r2SCAN predicts that RbTi4GeO2Te2 (P4/mmm) has a unit-cell volume (Z = 1) of 201.8 Å³.